Simulation summary

We ran RS-DDH on MgSc2SiN4 [I-42m] and found that its calculated minimum direct band gap is 4.416 eV.